First-principles data

When SbGaSe2Te (R3m) is calculated with PBE+D4, the unit cell volume (hexagonal axes, 15 atoms) is 379.7 Å³.
We ran vdW-DF3-opt2 on AlGaIn3As5 (R3m) and found that its cell volume V (hexagonal axes) is 798.8 Å³ and its number of atoms in the cell is 30.
When SnZnCSe (I212121) is calculated with PET-OMAD-S (machine-learned potential), the unit-cell volume (Z = 4) is 306.2 Å³.
We ran r²SCAN on Co3Ca3N5 (P-1) and found that its volume of the conventional unit cell is 281.6 Å³ and its number of formula units Z is 2.